GFN1-xTB (tight binding) gives anatase TiO2 (space group I41/amd) (+1.5% biaxial strain in the (110) plane) an E(ε) − E(0) of 3.100 meV per atom and a mean in-plane stress (negative in compression) of 3.185 GPa. DFT-r2SCAN gives LaAuSn (space group P6_3/mmc) a formation energy per atom of -0.93 eV per atom.